Calculated properties

DFT-PBEsol gives B2CTe (space group I-42d) a lowest optical phonon at the zone centre (negative if imaginary) of 172.9 cm⁻¹, a mean linear thermal expansion coefficient at 300 K of 4.108 10⁻⁶/K, a thermal expansion coefficient across the c axis at 300 K of 5.192 10⁻⁶/K, a thermal expansion coefficient along the c axis at 300 K of 1.939 10⁻⁶/K, a mean Grüneisen parameter at 300 K of 0.934 and a heat capacity at constant pressure at 300 K of 62.76 J/(mol K).